r2SCAN meta-GGA run on CoNi₁₄Pt (Amm2) finished: size of the spin moment per cobalt atom with spin-orbit interaction included = 2.05 Bohr magnetons, size of the spin moment per platinum atom with spin-orbit interaction included = 0.38 Bohr magnetons, total spin magnetization with SOC = 12.82 μB per formula unit